Computed values

| compound | space group | theory | result |
|---|---|---|---|
| LaMg₂Al | F4̄3m | r²SCAN | cell volume 388.2 Å³; number of atoms in the cell 16; volume per atom 24.26 Å³ |
| LaPO4 | I41/a | r²SCAN | unit-cell volume (24 atoms) 296.9 Å³; volume per atom 12.37 Å³ |
| LaNiN | P4₂/mmc | r²SCAN | unit cell volume 98.68 Å³; number of formula units Z 2 |
| ScPO₃ | R3m | r²SCAN+D3(BJ)-ATM | cell volume V (hexagonal axes) 210.7 Å³; number of formula units Z 3 |
| Pt₂CuGa | Fmmm | r²SCAN | volume of the unit cell 223.3 Å³; number of formula units Z 4 |
| Cd2SnS2Se | P3m1 | r²SCAN+D3(BJ) | conventional cell volume 133.0 Å³; number of atoms in the cell 6 |
| LuOCl | P4/nmm | optB86b-vdW | unit-cell volume (Z = 2) 95.58 Å³; volume per atom 15.93 Å³ |
| ZrCu₃S₄ | P4̄3m | r²SCAN | cell volume (8 atoms) 170.6 Å³ |